Calculated properties

1. WTeSe/PtSTe heterobilayer: HSE06 with r2SCAN's spin-orbit shift calculated lower sheet's gap 1.230 eV, calculated upper sheet's gap 1.493 eV
2. In2Se3-tet/WSeS heterobilayer: HSE06 with r2SCAN's spin-orbit shift calculated lower sheet's gap 1.90 eV, calculated upper sheet's gap 1.50 eV